When Cr2FeIr6 (Fmmm, #69) is calculated with r2SCAN, the number of electrons in occupied 3d states per Cr atom is 5.0, the occupied Cr 3d band center relative to the Fermi level is -2.27 eV, the number of electrons in occupied 3d states per Fe atom is 6.5, the occupied Fe 3d band center relative to the Fermi level is -3.38 eV, the number of electrons in occupied 5d states per Ir atom is 7.9 and the occupied Ir 5d band center relative to the Fermi level is -3.56 eV.
When HgAs (P-3m1, #164) is calculated with r2SCAN+D4, the ρ_calc is 8.36 g/cm3.
When Ni3VSeS3 (R3m, #160) is calculated with r2SCAN with spin–orbit coupling, the MAE/V is 0.49 MJ/m³, the MCA energy is 0.15 meV per magnetic atom, the magnetocrystalline anisotropy field μ₀H_A is 5.3 T, the hardness parameter κ is 3.37, the upper limit of the energy product is 11 kJ/m³ and the μ₀M_spin is 0.23 T.
When K3LiZn2H8 (P-3m1, #164) is calculated with r2SCAN, the number of electrons in occupied 3p states per K atom is 6.0, the occupied K 3p band center relative to the valence band maximum is -12.59 eV, the number of electrons in occupied 3d states per Zn atom is 10, the occupied Zn 3d band center relative to the valence band maximum is -5.12 eV, the number of electrons in occupied 1s states per H atom is 1.6 and the occupied H 1s band center relative to the valence band maximum is -1.58 eV.
When K2BaPbF8 (P2/m, #10) is calculated with HSE06, the calculated E_g^dir is 4.04 eV, the calculated band gap including spin-orbit coupling is 4.04 eV and the calculated smallest direct gap including spin–orbit coupling (SOC) is 4.04 eV.
When a Mg–Mg defect pair (Mg(Si)–Mg(Si)) in quartz (silicon(IV) oxide) (P3_221, #154) is calculated with r2SCAN (remark: Mg_Si–Mg_Si can rearrange into a lower defect; the host may rearrange around Mg_Si(0)), the pairing energy for Mg(Si)^0 + Mg(Si)^0 ⇌ (Mg(Si)–Mg(Si))^0 (isolated defects minus complex) is 3.36 eV and the pairing energy for Mg(Si)^1- + Mg(Si)^0 ⇌ (Mg(Si)–Mg(Si))^1- (isolated defects minus complex) is 2.50 eV.
We ran r2SCAN on La2AgS4 (P21/c) and found that its V_zz(Ag) is 15.3 ×10²¹ V/m² and its EFG asymmetry parameter η at the Ag site is 0.24.
We ran LDA on KBaB5O9 (P2_1/c, #14) and found that its enthalpy of formation is -2.86 eV per atom.
We ran r2SCAN on La2Pd3ZnAs4 (P-4m2, #115) and found that its number of electrons in occupied 3d states per Zn atom is 10, its occupied Zn 3d band center relative to the Fermi level is -8.08 eV, its number of electrons in occupied 4s states per As atom is 1.6, its occupied As 4s band center relative to the Fermi level is -11.64 eV, its number of electrons in occupied 4p states per As atom is 3.7 and its occupied As 4p band center relative to the Fermi level is -3.96 eV.
When Zr2Ru5ZnSi2 (P4/mbm, #127) is calculated with r2SCAN, the V_zz(Zr) is -5.04 ×10²¹ V/m², the EFG asymmetry parameter η at the Zr site is 0.35, the magnitude of the Zr quadrupole coupling constant is 21.5 MHz, the highest nuclear quadrupole resonance frequency of zirconium is 6.29 MHz, the V_zz(Zn) is 1.36 ×10²¹ V/m² and the EFG asymmetry parameter η at the Zn site is 0.00.
When L21 MgNi2Sn is calculated with r2SCAN, the ratio of the second-largest to the largest principal plasma energy is 1, the total solar absorptance of a smooth, flat surface is 42 %, the daylight transmittance at a film thickness of 10 nm is 35 %, the plasmonic quality factor −ε_1/ε_2 at 633 nm is 0.00, the R(633 nm) is 38 % and the polarised reflectance contrast ΔR at 633 nm is 0 points.
When RbNpCl4 (C2/c, #15) is calculated with HSE06, the calculated VBM–CBM gap is 1.53 eV.
We ran r2SCAN with HSE06 band edges on C on Si's site in NaSi (C2/c) (site 8f at 0.06 0.2 0.69, in the growth that favours it most) and found that its midgap formation energy is 2.20 eV.
When FePtCl6 (C2/c) is calculated with r2SCAN+U+rVV10, the calculated VBM–CBM gap is 1.53 eV.
When C11H11NOS2 (P-1, #2) is calculated with r2SCAN+rVV10, the G-modulus is 5.7 GPa, the Young's modulus E is 14.9 GPa, the Poisson's ratio (μ) is 0.30, the ρ_calc is 1.51 g/cm3, the bulk modulus −V(∂P/∂V) is 11.6 GPa and the universal elastic anisotropy index is 2.2.
When trigonal HfS2 (0001) on top of tetragonal Ag2BaGeS4 (110) is calculated with r2SCAN+rVV10 with HSE06 band edges, the barrier height for holes going from HfS2 to Ag2BaGeS4 is -1.27 eV and the barrier height for electrons going from Ag2BaGeS4 to HfS2 is -1.06 eV.